| Crystal | Symmetry | Functional | Remark | Net magnetic moment [μB/atom] | experimental value |
|---|---|---|---|---|---|
| Zn-Ni compound ZnNi5 | P6/mmm, no. 191 | DFT-PBEsol | - | 0.21 | - |
| CrWSe4 (chromium tungsten selenide) | P-6m2, no. 187 | r2SCAN+rVV10 | the magnetic order is undecided | 0.00 | - |
| Ag2CoBr4 (silver cobalt bromide) | I-42m, no. 121 | DFT-HSE06 | - | 0.43 | - |
| Y2FeB (yttrium iron boride) | R3m, no. 160 | r2SCAN+rVV10 | - | 0.27 | - |
| Cu3VTe4 (copper vanadium telluride) | P-43m, no. 215 | r2SCANh | - | 0.00 | - |
| Nb-Co compound NbCo3 | P63mc, no. 186 | DFT (LDA) | - | 0.30 | NbCo3 (C15, Fd-3m): saturation moment per atom = 0.128 μB |
| Ca2NiRh4Sb3 (calcium nickel rhodium antimonide) | P-4m2, no. 115 | DFT-r2SCAN | - | 0.11 | - |
| K3CeCl6 (potassium cerium chloride) | R-3, no. 148 | r2SCAN+U | - | 0.10 | - |